{"formula": "Fe7O8", "sg": "P-1", "xc": "r2SCAN+U", "E_f [eV atom⁻¹]": -1.47}
{"formula": "YCoC", "sg": "P42/mmc", "xc": "r2SCAN", "E_f [eV atom⁻¹]": -0.37}
{"formula": "Mn2InC2", "sg": "Cmmm", "xc": "PET-OMat-S (machine-learned potential)", "remark": "not the ground state", "E_f [eV atom⁻¹]": 0.58}
{"formula": "V4SnC2Se", "sg": "P-6m2", "xc": "r2SCAN", "E_f [eV atom⁻¹]": -0.52}
{"formula": "CrSnSe4", "sg": "C2/m", "xc": "r2SCAN+rVV10", "E_f [eV atom⁻¹]": -0.51}
{"formula": "ZrNiCd", "sg": "Cmcm", "xc": "r2SCAN", "E_f [eV atom⁻¹]": -0.37}
{"formula": "BiCuIO6", "sg": "C2/c", "xc": "r2SCAN", "E_f [eV atom⁻¹]": -0.69}
{"formula": "Pd3Au3Cu3In2Sn", "sg": "P-1", "xc": "HSE06", "E_f [eV atom⁻¹]": -0.35}
{"formula": "NiSc3I3", "sg": "P21/m", "xc": "r2SCAN+rVV10", "E_f [eV atom⁻¹]": -0.99}
{"formula": "YAlCl6", "sg": "C2", "xc": "r2SCAN+D3(BJ)", "E_f [eV atom⁻¹]": -2.23}
{"formula": "YNi4As", "sg": "Cmmm", "xc": "r2SCAN", "E_f [eV atom⁻¹]": -0.49}
{"formula": "AgHgF5", "sg": "Immm", "xc": "SCAN+rVV10", "remark": "doubtful: it includes the strain energy of another functional's geometry", "E_f [eV atom⁻¹]": -1.29}
{"formula": "Gd(NO3)3·6H2O", "sg": "P-1", "xc": "r2SCAN+rVV10", "E_f [eV atom⁻¹]": -1.09, "lab value": "formation enthalpy = -3059.8 kJ/mol for Gd(NO3)3(H2O)6 (hexahydrate)"}
{"formula": "LaRuSiN", "sg": "P4/nmm", "xc": "r2SCAN", "E_f [eV atom⁻¹]": -1.22}
{"formula": "chalcopyrite ZnSnAs2", "sg": "I-42d", "xc": "r2SCAN+rVV10", "E_f [eV atom⁻¹]": -0.25, "lab value": "formation enthalpy = -58.6 kJ/mol"}
{"formula": "CaO2", "sg": "P-6m2", "xc": "r2SCAN", "E_f [eV atom⁻¹]": -1.95, "lab value": "CaO2 (I4/mmm): formation enthalpy = -157.5 kcal/mol, or -2.277 eV/atom"}
{"formula": "BaMgSn2Se6", "sg": "P-62m", "xc": "r2SCAN", "E_f [eV atom⁻¹]": -0.78}
{"formula": "TaVSbTe6", "sg": "P21/m", "xc": "r2SCAN+rVV10", "E_f [eV atom⁻¹]": -0.25}
{"formula": "Cr4RhIr", "sg": "F-43m", "xc": "r2SCAN", "E_f [eV atom⁻¹]": 0.09}
{"formula": "Ag2MgGeS4", "sg": "I-4", "xc": "r2SCAN", "E_f [eV atom⁻¹]": -0.65}
{"formula": "La6Ag5", "sg": "Immm", "xc": "r2SCAN", "E_f [eV atom⁻¹]": -0.18}
{"formula": "HfAu", "sg": "P4/nmm", "xc": "r2SCAN", "E_f [eV atom⁻¹]": -0.60}
{"formula": "LiGaTeS", "sg": "I212121", "xc": "r2SCAN+rVV10", "E_f [eV atom⁻¹]": -0.92}
{"formula": "La2WO6", "sg": "Pmn21", "xc": "HSE06", "E_f [eV atom⁻¹]": -3.10, "lab value": "La2WO6 (phase not stated): formation enthalpy = -2807 kJ/mol"}
{"formula": "NaTl2PS4", "sg": "I-42m", "xc": "r2SCAN+rVV10", "E_f [eV atom⁻¹]": -0.67}
{"formula": "PtVSbS6", "sg": "P2/m", "xc": "r2SCAN+rVV10", "E_f [eV atom⁻¹]": -0.58}
{"formula": "ZrIrRhNi", "sg": "Pmmm", "xc": "LDA", "E_f [eV atom⁻¹]": -0.64}
{"formula": "RaPb2S3", "sg": "Immm", "xc": "r2SCAN+rVV10", "E_f [eV atom⁻¹]": -1.18}
{"formula": "Cu8Si", "sg": "I4/mmm", "xc": "r2SCAN", "E_f [eV atom⁻¹]": -0.03}
{"formula": "EuGdV2O8", "sg": "I-4m2", "xc": "r2SCAN", "E_f [eV atom⁻¹]": -3.11}
{"formula": "MgP2N4", "sg": "R-3", "xc": "r2SCAN", "E_f [eV atom⁻¹]": -0.83}
{"formula": "CsYCdCl6", "sg": "P312", "xc": "MS1", "E_f [eV atom⁻¹]": -1.99}